r2SCAN+rVV10 gives CuAsO2 [P-1] a m_e* (8° from c*) of 0.62 m_0, an electron effective mass at 14° from [1−10] of 0.99 m_0 and an electron effective mass at 18° from [110] of 2.7 m_0.

HSE06 gives TeSe [P1] a calculated smallest valence-to-conduction band separation at the same k-point of 1.09 eV. As measured, Se0.5Te0.5 (alloy, P3121) has an optical gap of 0.75 eV (approximate, nominal composition, optical absorption).

r²SCAN gives Ti2Pt8Ge [Immm] a 3d-projected local density of states at the Fermi level per eV per titanium atom of 0.25, a 5d-projected local density of states at the Fermi level per eV per platinum atom of 0.17, a 4s-projected local density of states at the Fermi level per eV per germanium atom of 0.026 and a 4p-projected local density of states at the Fermi level per eV per germanium atom of 0.095.

r²SCAN gives LiBaCu2P2 [P-3m1] a position of the reflectivity dip of 490 nm and a R_min at the reflectivity dip of 25 %.

r2SCAN+rVV10 predicts that AuF5 [C2/c] has a 5d-projected local density of states at the Fermi level per eV per gold atom of 0.75 and a 2p-projected local density of states at the Fermi level per eV per fluorine atom of 0.40.

HSE06+SOC gives electron transport in Hf2N2S [P-3m1] a maximum power factor divided by relaxation time at 300 K of 5.9 ×10¹⁰ W/(m K² s), a maximum power factor divided by relaxation time at 600 K of 16 ×10¹⁰ W/(m K² s) and a maximum power factor divided by relaxation time at 900 K of 30 ×10¹⁰ W/(m K² s).

r2SCAN+rVV10 gives La4AsPTe2 [P2/m] a rigidity modulus of 37.4 GPa, a Young's modulus of 94.7 GPa, a Poisson ratio of 0.27, a ρ_calc of 6.14 g/cc, a bulk modulus under hydrostatic loading of 67.2 GPa and an A_U of 1.6.

r2SCAN+SOC predicts that electron transport in ordered ZnTe0.2Se0.8 [R3m] (remark: The undoped crystal's own electrons and holes change the coefficient by 10 μV/K or more up to 10¹⁸ per cm³ at 900 K, and the second set's often at heavier doping and lower temperature too. Those values hang on the gap, and on giving electrons and holes the same relaxation time. r2SCAN usually makes a gap too narrow. HSE06 gives these bands a gap of 1.17 eV) has a maximum power factor divided by relaxation time at 300 K of 1.4 ×10¹⁰ W/(m K² s), a maximum power factor divided by relaxation time at 600 K of 3.8 ×10¹⁰ W/(m K² s) and a maximum power factor divided by relaxation time at 900 K of 6.8 ×10¹⁰ W/(m K² s).

r²SCAN gives a-ZrCuAl (atomic ratio Zr:Cu:Al = 54:28:18) (remark: a learned potential made the glass) a harmonic specific heat at 500 K of 0.339 kJ/(kg K) and a harmonic specific heat at 600 K of 0.342 kJ/(kg K).

r2SCAN+rVV10 predicts that Mg5Sb3 [Cm] has a calculated VBM–CBM gap of 0.71 eV.

r2SCAN+rVV10 predicts that Sn-119 Mossbauer data on CoInSn2Te [P4/mmm] has an isomer shift (IS) at the Sn site relative to CaSnO3 or SnO2 of 2.69 mm/s, a quadrupole splitting (QS) at the Sn site of 4.45 mm/s, an EFG tensor eigenvalue V_zz for Sn of -53.6 ×10²¹ V/m² and a quadrupole asymmetry parameter for tin of 0.06.

r²SCAN predicts that the (011) surface plane of LaAuGa [Imm2] (LaGa termination above Au) has a work function φ of 2.97 eV.

r2SCAN+U gives Ba3Nb2VO9 [P-3m1] (at a temperature of 600 K) a lattice contribution to the thermal conductivity parallel to a of 3.7 W/m·K, a κ_lat (b axis) of 3.7 W/m·K and a κ_lat (c axis) of 3.6 W/m·K.

r2SCAN shifted to the HSE06 gap gives EuAg2SiS4 [I222] a calculated offset of the absorption onset above the band gap of 0.67 eV, a direct absorption edge (α = 10 μm⁻¹) of 3.87 eV, an α_dir(589 nm) of 0.32 per μm and an ideal solar cell efficiency η (thickness L = 0.5 μm, direct absorption) of 12.5 %.

WC gives CaMg5Se6 [C2/m] a hole effective mass (harmonic mean over directions) of 0.354 m_0.

r2SCAN+U+rVV10 predicts that KAg2CrCl6 [R3] has an average QTAIM atomic volume of K of 20.1 Å^3, an average QTAIM atomic volume of Ag of 20.3 Å^3, an average QTAIM atomic volume of Cr of 9.2 Å^3 and an average QTAIM atomic volume of Cl of 28.4 Å^3.

HISS predicts that TiNbC2 [P-6m2] has a calculated VBM–CBM gap of 0.00 eV.

r²SCAN gives antiperovskite Mn4N a density of states at the Fermi energy of 0.44 per eV per atom.

r²SCAN gives Y3Sc2Rh3 [Cmcm] a real permittivity ε′ at 633 nm of -0.18 and an imaginary relative permittivity (2nk) at 633 nm of 16.

r2SCAN+rVV10 predicts that MgMoPoO6 [P21212] has an EFG tensor eigenvalue V_zz for Mg of -1.11 ×10²¹ V/m², a quadrupole asymmetry parameter for magnesium of 0.90, a Mg NQCC (absolute value) of 5.34 MHz, a maximum magnesium nuclear quadrupole resonance (NQR) frequency of 1.43 MHz, an EFG tensor eigenvalue V_zz for Mo of -11.7 ×10²¹ V/m² and a quadrupole asymmetry parameter for molybdenum of 0.23.

PET-OMat-S (machine-learned potential) predicts that MnCo2Pt4Ni [P2/m] has a lowest zone-center optical phonon frequency (negative if imaginary) of 50.96 cm⁻¹.

r²SCAN gives SrCa2GeN [P4/mmm] a bulk resistivity times mean free path along the axis where the product is largest of 116 ×10⁻¹⁶ Ω m².

r²SCAN predicts that YTi6Sn4 [R-3m] has a bulk modulus B of 101 GPa.

r²SCAN predicts that Ba3Sr3As2PBr3 [Cm] has a Γ-point frequency of the computational cell's topmost phonon branch of 218.9 cm⁻¹ and a ΔH_mix relative to BaSrPBr (R3m) and BaSrAsBr (R3m) of 0.523 meV atom⁻¹.